Calculated properties

ZrIrCu (Cmcm) by r2SCAN meta-GGA -> cell volume 196.2 Å³, number of atoms in the cell 12
Zn5S4Te (I-4) by DFT-LDA -> cell volume 404.0 Å³, number of formula units Z 2